Calculations on ordered CdTe0.25Se0.75 in Pmm2, #25 with AMSET without the carriers' screening of phonons (r2SCAN's bands fitted to HSE06's, with spin-orbit coupling) yield a share of polar phonons in the pure crystal's scattering of electrons at 600 K of 96 %, a ratio of the best axis's peak power factor with electrons at 600 K by AMSET to the worst axis's at that doping of 1.0, a peak power factor with electrons at 600 K by AMSET along the best axis of 3.8 μW/(cm K²), a conductivity with 10¹⁹ electrons per cm³ at 600 K by AMSET of 212 S/cm and a mobility with 10¹⁹ electrons per cm³ at 600 K by AMSET of 132 cm²/(V s).
With AMSET without the carriers' screening of phonons (r2SCAN's bands fitted to HSE06's, with spin-orbit coupling), we obtain for InSbTe in Pnma, #62 (temperature: 600, bands: hse06, carriers: electrons, doping: 19) a share of polar phonons in the pure crystal's scattering of electrons at 600 K of 78 %, a rate at which polar phonons scatter electrons in the pure crystal at 600 K of 47.0 per ps, a conductivity with 10¹⁹ electrons per cm³ at 600 K by AMSET of 99 S/cm and a Seebeck coefficient with 10¹⁹ electrons per cm³ at 600 K by AMSET of -370 μV/K.